{"formula": "CuV6O15", "sg": "P-1", "xc": "r2SCAN+U", "electron spin polarisation at εF [%]": -99}
{"formula": "Hf8Tl3Pb3B4Bi2", "sg": "P-6m2", "xc": "r2SCAN+rVV10", "heat of formation [eV/atom]": -0.46}